First-principles data

formula & symmetry & method & electrical resistivity due to phonon scattering at 300 K in the direction of highest conductivity, calculated with r²SCAN [uOhm cm] & resistivity anisotropy ρ$_{max}$/ρ$_{min}$ (r2SCAN) & ρ$_{ph}$(77 K) from Ziman's formula with r2SCAN [uOhm cm] & phonon-limited (1/ρ)(dρ/dT) at T = 300 K [% per K] & Drude mean free time of electrons at 300 K from the r2SCAN functional [fs] & r2SCAN plasma frequency [eV] \\
\hline
hexagonal B$_4$GeNTi$_4$ & P6$_3$/mmc & r²SCAN & 53.53 & 1.20 & 3.50 & 0.465 & 12.4 & 2.64 \\